Computed values

Within B1WC, Cd5HgS3TeSe2 (Cm) is found to have a calculated minimum direct band gap of 1.014 eV. TeO3 (R-3c) (-1.2% biaxial strain in the (0001) plane) was studied in HSE06 hybrid DFT, where its calculated minimum direct band gap equals 2.987 eV.